1. TiO<sub>2</sub> (110) [P4<sub>2</sub>/mnm]/BN (0001) [P6<sub>3</sub>/mmc] junction: r2SCAN+rVV10 with HSE06 band edges valence band step from BN to TiO<sub>2</sub> -1.45 eV, conduction band step from BN to TiO<sub>2</sub> -3.59 eV